TiCoPtGa [I-4m2] was studied in DFT-LDA, where its unit cell volume equals 104.2 Å³ and its number of formula units Z equals 2.